Calculated properties

[r²SCAN] NiPdAs4 (P21/c): formation energy from the elements = -0.29 eV atom⁻¹